Computed values

According to r²SCAN, the (001) face of LiYSiO₄ (P2₁/c) (terminated by O over O and Li) has a surface energy γ of 1.3 J/m². According to r²SCAN+U, Sr2MnO4 (I4/mmm) (at 600 K) has a wavenumber below which vibrational modes carry 50% of the heat current of 88 cm^-1 and a wavenumber below which vibrational modes carry 90% of the heat current of 377 cm^-1. According to HSE06, Li4PaO5 (I4/m) has a max abs(m) in O atomic spheres of 0.20 Bohr magnetons. According to r²SCAN with HSE06 band edges, As at the Ge position in AgGeSbO₅ (C2/c) (in the growth regime where the defect forms most readily) (remark: further charges may be stable) has an E_f(q = +1, EF = E_VBM) of -1.37 eV. At the r²SCAN level, YSF (R-3m) shows a r2SCAN band gap before spin-orbit correction of 2.79 eV. At the HSE06 with spin–orbit coupling level, In0.0625Ga0.9375Sb/Al0.125Ga0.875Sb on In0.0625Ga0.9375Sb(001) shows a conduction band step from In₀.₀₆₂₅Ga₀.₉₃₇₅Sb to Al₀.₁₂₅Ga₀.₈₇₅Sb of 0.141 eV, a valence band step from Al₀.₁₂₅Ga₀.₈₇₅Sb to In₀.₀₆₂₅Ga₀.₉₃₇₅Sb of 0.053 eV, a theoretical Eg(In₀.₀₆₂₅Ga₀.₉₃₇₅Sb) of 0.478 eV and a theoretical Eg(Al₀.₁₂₅Ga₀.₈₇₅Sb) of 0.671 eV. At the HSE06 level, S at the O position paired with a missing O atom in β-Ga₂O₃ (remark: S_O–v_O(+6) may not be converged; the host may rearrange around S_O–v_O(+6)) shows a (6+/4+) level relative to the valence band maximum of 0.41 eV and a (6+/4+) level's depth below the conduction band minimum of 3.77 eV. According to r²SCAN, Sc2GaP (R-3m) has a ρλ perpendicular to the c-axis of 14.24 10⁻¹⁶ Ω m² and a ρλ figure of merit for c-axis transport of 19.85 10⁻¹⁶ Ω m². According to HSE06 with spin–orbit coupling, the interface of In₀.₀₆₂₅Al₀.₆₈₇₅Ga₀.₂₅N with AlN on AlN(0001) (remark: this method failed a lab check: barrier for holes) has a valence band step from AlN to In₀.₀₆₂₅Al₀.₆₈₇₅Ga₀.₂₅N of 0.477 eV. According to r²SCAN, Y₃Co₃In (Cmcm) has a theoretical Eg of 0.0 eV. According to r²SCAN+rVV10, Ba₆Sb₂PN (P2₁/c) has a mh* (⊥ ab plane) of 0.62 m_e, a mh* along b of 1.1 m_e and a hole mass along the a-axis of 1.4 m_e. At the r²SCAN level, La₄Co₂Sn₅ (C2/m) shows a maximum magnetic moment on an individual atom of 1.67 Bohr magnetons, a saturation magnetization of 0.00 T, a magnitude of the spin polarisation P at the Fermi energy of 0.00 % and a ferromagnetic stabilization energy relative to the lowest competing magnetic order of -12 meV per magnetic atom. At the r²SCAN+D3(BJ) level, Ni₂CuTe₆ (C2/m) shows an average volume per atom of 23 Å³/atom. At the r²SCAN level, ZnGeO₃ (C2/c) shows a shortest Ge–O distance of 1.72 angstrom and a shortest Zn–O distance of 1.97 angstrom. At the HSE06 level, Na₃PaS₄ (Cmmm) shows a theoretical Eg^dir of 2.89 eV, a theoretical band gap with SOC of 2.62 eV and a theoretical direct band gap with SOC of 2.73 eV. According to r²SCAN, NiPd₅Pt₆ (Immm) has a magnetic moment on the nickel atom of 1.22 Bohr magnetons.